Computed values

HSE gives substitutional Nd on the Cd site (NdCd) in Cu$_{2}$CdGeSe$_{2}$S$_{2}$ (space group Fmm2) (remark: 4f levels left out) a (1+/0) defect level above the top of the valence band of 1.21 eV and a (1+/0) defect level below the bottom of the conduction band of 0.01 eV.
HSE06 with spin-orbit coupling predicts that In$_{2}$HfBr$_{6}$ (space group Fm$\bar{3}$m) has a theoretical VBM–CBM gap of 3.82 eV.
r2SCAN+rVV10 gives Sr2SeS (space group R-3m) a stiffness coefficient c$_{11}$ of 92.1 GPa, a stiffness coefficient c$_{12}$ of 25.2 GPa, a stiffness coefficient c$_{13}$ of 33.7 GPa, a stiffness coefficient c$_{33}$ of 83.7 GPa, a stiffness coefficient c$_{44}$ of 42.2 GPa and a stiffness coefficient c$_{14}$ of 12.0 GPa.
r2SCAN+D3(BJ) predicts that C$_{24}$H$_{18}$N$_{6}$ (space group P$\bar{1}$) (at 1.5 GPa) (remark: without LO-TO splitting) has a highest Γ-point phonon frequency of 3293 1/cm.
r2SCAN+U gives Ca$_{2}$ZrVO$_{6}$ (space group C2/m) a modulus of rigidity of 87.7 GPa, a Young's modulus of 226 GPa, a Poisson's ratio σ of 0.29, a theoretical density of 4.43 g/cm3, a modulus of hydrostatic compression of 177 GPa and a universal elastic anisotropy index of 0.30.
r²SCAN predicts that Ca$_{2}$Mg$_{3}$Zn$_{4}$ (space group C2/m) has a real part of the dielectric constant at a wavelength of 633 nm of -17 and an ε$_{2}$ at 633 nm of 12.
DD-RSH-CAM predicts that Br on C's site in C (space group Fd-3m) has a PL FWHM (300 K, hole capture, initial charge 0) of 0.54 eV.
r²SCAN gives YAg$_{4}$ (space group I4/m) an unscreened free-carrier plasma energy ħω_p of 4.53 eV, a lowest principal unscreened plasma frequency of 4.43 eV, a lowest-energy plasmon of 9.81 eV, a plasmonic figure of merit −ε′/ε″ at 633 nm of 0.42, an absorptance averaged over the solar spectrum in the opaque limit of 39 % and a daylight transmittance of a 10 nm film of 27 %.
r²SCAN predicts that K$_{2}$La(NO$_{3}$)$_{5}$·2H$_{2}$O (space group Fdd2) has a maximum phonon wavenumber of 3600 1/cm, an ω$_{LO}$,max at Γ of 3599 1/cm, an average phonon frequency ⟨ω⟩ of 679 1/cm, a θ$_{D}$ (from mean phonon frequency) of 1302 K, a widest gap in the phonon density of states of 1867 1/cm and an E$_{ZPE}$ of 126.2 meV/atom.
r2SCAN+U predicts that CaNiP2O7 (space group P-1) (at 600 K) has a κ$_{L}$ along a of 1.5 W/m-K, a lattice thermal conductivity along [010] of 1.8 W/m-K and a lattice thermal conductivity κ$_{l}$ in the c direction of 1.4 W/m-K.
As measured, HfS2 (P-3m1) has a density of 6.03 g/cm³ (hexagonal, theoretical density). r2SCAN+rVV10 predicts that CdI2-type hafnium disulphide has a theoretical density of 6.00 g/cm3, a formation energy ΔE$_{cp}$ relative to the most competing phases of -87 meV/atom and a cohesive energy of the solid of 6.09 eV per atom.
r²SCAN gives Na4Y3InO8 (space group R-3m) an yttrium electric field gradient (V$_{zz}$) of 7.14 ×10²¹ V/m², an Y-site field-gradient asymmetry parameter of 0.05, an indium electric field gradient (V$_{zz}$) of 3.91 ×10²¹ V/m², an In-site field-gradient asymmetry parameter of 0.00, an absolute value of the nuclear quadrupole coupling constant of indium of 72.9 MHz and a highest-frequency In NQR line of 12.2 MHz.
GGA-PBEsol predicts that La$_{5}$YAu$_{4}$Zn$_{2}$ (space group I4mm) (remark: without LO-TO splitting) has a highest Γ-point phonon frequency of 148 1/cm.
r²SCAN gives the BN$_{0.78}$O$_{0.33}$/GaN interface (remark: a learned potential made the glass) an insulator density of 1.763 g/cm3 and an ion-clamped dielectric constant of the insulator of 2.884.
r²SCAN predicts that YAg$_{6}$Al$_{2}$ (space group P4/mmm) has a formation enthalpy of -0.17 eV per atom.
r²SCAN gives H-phase Ti$_{2}$AlN (-1.5% biaxial strain in the (11-20) plane) a lattice strain Δd/d$_{0}$ of the (11$\bar{2}$0) planes of 0.798 %.